Calculations on U2ReAl3 (P63/mmc, #194) with mBEEF (remark: another spin order may be lower) yield a net magnetic moment of 4.87 μB/formula unit.